DFT results

[DFT-LDA] ordered NaTaSe1.5S0.5 in P3m1: cell volume = 148.4 Å³, number of atoms in the cell = 8, volume per atom = 18.55 Å³
[r2SCAN meta-GGA] MnAl2Ge in Cmcm: cell volume (16 atoms) = 238.4 Å³
[r2SCAN meta-GGA] Rb3Cu2ZnF9 in P-3m1: cell volume = 204.6 Å³, number of atoms in the cell = 15
[DFT (PBEsol)] Hf6CoBi2 in P-62m: cell volume = 186.6 Å³, number of formula units Z = 1
[PET-OMAD-S (machine-learned potential)] Ta3Tl in P4/mmm: cell volume = 74.31 Å³, number of atoms in the cell = 4, volume per atom = 18.58 Å³
[HSE06 hybrid DFT] LiCu3 in Pm-3m: cell volume = 48.73 Å³, number of atoms in the cell = 4
[DFT (PBEsol)] SrPd2Si2 in P4/nmm: cell volume = 180.7 Å³, number of atoms in the cell = 10
[r2SCAN+rVV10] SrI2 in Pbcn: cell volume (Z = 4) = 554.3 Å³
[rVV10] LaYRuPd in F-43m: cell volume (16 atoms) = 364.1 Å³
[r2SCAN meta-GGA] NiIrSi in Pnma: cell volume (Z = 4) = 144.7 Å³
[DFT (PBEsol)] CuSn5 in Cmmm: cell volume = 283.5 Å³, number of formula units Z = 2
[r2SCAN meta-GGA] Ac2PH2Cl in P-3m1: cell volume (6 atoms) = 128.2 Å³, volume per atom = 21.36 Å³